At the r2SCAN+U+rVV10 level, MgV6O5F19 (P1) shows a largest sphere-integrated spin magnetisation of 0.78 μ_B.
At the r2SCAN level, calcite (CaCO3) shows a ∂Eg/∂p of 21.0 meV/GPa, a computed derivative of the band gap with respect to ln V of -1.66 eV, a computed V(∂Eg^dir/∂V) of -0.76 eV and an inverse volume compressibility of 79.3 GPa. Experiment gives it a bulk modulus of 73.3 GPa (calcite, 298 K, adiabatic, isotropic average).
According to HSE06, Au2GeO3 (P2_12_12_1, orthorhombic) has a computed lowest direct bandgap of 2.52 eV, a density of 8.76 g/cc and an E_hull (compound itself excluded from the hull) of 208 meV per atom.
According to r2SCAN, the (100) surface of TaPtAl (F-43m) (ending in TaAl over Pt, from the bulk band edges) has a surface electron affinity χ of 3.97 eV.
According to r2SCAN, MoFe2P12 (Pbcn, orthorhombic) has a computed lowest direct bandgap of 0.53 eV.
At the r2SCAN+U level, VOF2 (P1) shows a C45 of 2.2 GPa, a C46 of -1.3 GPa and a C56 of 24.5 GPa.
According to HSE06, Bi2NiAlO6 (R3) has a max abs(m) in Ni atomic spheres of 1.72 μ_B and a max abs(m) in O atomic spheres of 0.23 μ_B.
According to r2SCAN+rVV10, C14H28CuN2O12S2 (P-1, triclinic) has a bulk modulus B0 of 19 GPa.
At the r2SCAN+rVV10 level, the (11-20) face of BeGaAsTe (P3m1, trigonal) shows a specific surface energy of 0.68 J/m².
At the r2SCAN level, In2AlPSb2 (Cm) (at 1 GPa) shows a minimum optical phonon frequency ω_min at the Γ point (imaginary modes negative) of 50.28 cm^-1.
According to PBEsol+DMFT at 600 K, Fe6In7GaO21 (P6_3/m, hexagonal) (double counting: following, kelvin: 600) has a magnetic-ion contribution to the states at the poorer edge of the DMFT gap (0 if there is no gap or a wide band sets it) of 0.00 %.
According to r2SCAN, the (111) face of Hf3GeO8 (P-43m, cubic) (top layer O, then 3 O, from the bulk band edges) has a surface electron affinity χ of 2.47 eV.
At the r2SCAN level, AlPS2Se2 (P1, triclinic) shows a relative permittivity εr (electronic contribution, averaged over directions) of 5.277 and a directionally averaged long-wavelength refractive index of 2.297.
According to r2SCAN, the (110) surface of Pd4Sb (I4/m) (ending in half a plane of Sb over Pd) has an average surface stress (fxx + fyy)/2 (positive in tension) of 2.4 N/m.
According to r2SCAN, Pb2FeTaO6 (Pmm2, orthorhombic) (-1% uniaxial strain along [001]) (remark: not the ground state) has a volume per atom of 13.1 Å³/atom.
At the r2SCAN level, the 119Sn Mössbauer spectrum of Zn4InSn (F-43m, cubic) shows an isomeric shift of Sn referred to CaSnO3 or SnO2 of 2.91 mm/s and a Sn quadrupole splitting of 0.00 mm/s.
At the r2SCAN level, MnPd14Te (Amm2) shows a magnetic polarization J of 0.081 T and a spin polarization P at the Fermi energy of -23 %.
At the r2SCAN level, EuPd2Sb2 (P4/nmm, tetragonal) shows a largest sphere-integrated spin magnetisation of 6.85 μ_B.
According to r2SCAN+rVV10, Rb2UPuS4 (P2/m) has a magnetic moment of 1.00 μB/atom.
At the r2SCAN+rVV10 level, LiInO2 (R-3m, rhombohedral) shows a magnetic moment of 0.00 μB/atom.
At the r2SCAN level, a neutral Ca vacancy defect (site 2 of 2) in SrCa2YSe4 (P2/m, monoclinic) (32-atom cell) shows an average outward relaxation of the first-neighbor shell around the defect of 0.023 Å and a maximum change in position of a host atom of 0.087 Å.
At the r2SCAN level, LiTi2O4 (C2/m, monoclinic) shows a bulk modulus B0 of 170 GPa.
According to r2SCAN+rVV10 shifted to the HSE06 gap, Rb2ScPuS4 (P2/m, monoclinic) has a refractive index n for 589 nm light polarised almost normal to the a–b plane of 2.19, a refractive index along the b axis at 589 nm of 2.48 and a refractive index at 589 nm in a direction 3° from the a axis of 2.51.
According to r2SCAN, La2MnNi3Ge4 (P-4m2, tetragonal) has a volume per atom of 17.7 Å³/atom.